Calculations on orthorhombic Ru4Ba2Ge3As (Amm2) with DFT-r2SCAN yield a number of 5p electrons per barium atom in filled states of 6.0, a DOS-weighted average of E − EF over occupied Ba 5p states of -13.37 eV, a number of 4d electrons per ruthenium atom in filled states of 7.6, a DOS-weighted average of E − EF over occupied Ru 4d states of -2.11 eV, a number of 4s electrons per germanium atom in filled states of 1.5 and a DOS-weighted average of E − EF over occupied Ge 4s states of -8.85 eV.